[DFT (PBE)] Hf3ZrC3N (#47): unit cell volume (8 atoms) = 99.67 Å³
[DFT (r2SCAN)] NaTaN2 (R-3m): unit cell volume (hexagonal axes, 12 atoms) = 142.7 Å³, volume per atom = 11.89 Å³